DFT results

YPt3 contact on InP(100) by r2SCAN -> interface energy E_int -0.11 J/m²
Gd on CdSe(000-1) by r2SCAN -> interface energy E_int -3.25 J/m²
PdSi on BeTe(001) by r2SCAN -> interface energy E_int 0.83 J/m²
FeNi3 on Ge(001) by r2SCAN -> interface energy E_int 1.05 J/m²
YGa6 contact on β-Ga2O3(001) by r2SCAN -> interface energy E_int -0.73 J/m²
Ag contact on Ga2AsP(110) by r2SCAN -> interface energy E_int 0.899 J/m²
Hf2Ni contact on AlN(000-1) by r2SCAN -> interface energy E_int 1.54 J/m²
TiSi2 contact on Si(111), with interfacial Hf by r2SCAN -> interface energy E_int 0.95 J/m²
CoGa3 contact on 3C-SiC(110) by r2SCAN -> interface energy E_int 2.16 J/m²
TaRu contact on ZnO(10-10) by r2SCAN -> interface energy E_int -0.05 J/m²
Ta2AlC contact on InGaAs2(001) by r2SCAN -> interface energy E_int 0.53 J/m²
YSe on 6H-SiC(0001) by r2SCAN -> interface energy E_int 1.71 J/m²
Nb5Si3 contact on Si(100), with interfacial Sb by r2SCAN -> interface energy E_int 1.56 J/m²
Ir contact on AlSb(001) by r2SCAN -> interface energy E_int -0.35 J/m²
PtGe on Ge(111) by r2SCAN -> interface energy E_int 0.69 J/m²
CoSi contact on BeTe(001) by r2SCAN -> interface energy E_int 2.04 J/m²
Ti2Pd contact on AlN(0001) by r2SCAN -> interface energy E_int 1.75 J/m²
Be4B contact on InGaP2(001) by r2SCAN -> interface energy E_int 0.75 J/m²
Ni2Si on Si(111), with segregated Hf by r2SCAN -> interface energy E_int 0.29 J/m²
V contact on InAlAs2(110) by r2SCAN -> interface energy E_int 0.46 J/m²
Ta2Si contact on Si(100), with interfacial Pd by r2SCAN -> interface energy E_int 1.15 J/m²
NbB contact on SiGe(100) by r2SCAN -> interface energy E_int 1.77 J/m²
VPt2 on ZnSe(110) by r2SCAN -> interface energy E_int 1.49 J/m²
Sc3Si5 contact on Si(100), with interfacial Bi by r2SCAN -> interface energy E_int 0.99 J/m²